Mo2P3 (space group P-6m2, no. 187); PET-MAD-S 1.6 (machine-learned potential); lowest optical phonon at the zone centre (negative if imaginary) 145.3 cm⁻¹
Ti2TaZn3 (space group P4/mmm, no. 123); DFT (r2SCAN); resistivity times mean free path along worst axis 28.7 ×10⁻¹⁶ Ω m²
Ba2CaLaTe4 (space group P2/m, no. 10); r2SCAN+rVV10; states at Fermi level with spin-orbit coupling 0.30 per eV per atom
BaAgPuS3 (space group Cmcm, no. 63); r2SCAN+rVV10; volume 25 Å³/atom
film of monoclinic Y2Si2O7(010) on cubic ZrO2(111); r2SCAN+rVV10 with HSE06 band edges; valence offset (film less substrate) 0.349 eV; conduction offset (film less substrate) 1.97 eV
CuPdIn (space group C2/m, no. 12); DFT (r2SCAN); calculated band gap 0.0 eV
BeCdZnSe3 (space group Imm2, no. 44), -3.6% strain applied along the [010] axis; mBEEF; volume 22 Å³/atom
Sr3BiRhO6 (space group R-3c); DFT (r2SCAN); bulk over shear modulus 2.00; longitudinal sound speed 5.23 km/s; transverse sound speed 2.87 km/s; mean sound speed 3.19 km/s; Debye temperature 389 K; minimum lattice thermal conductivity 1.0 W/(m K)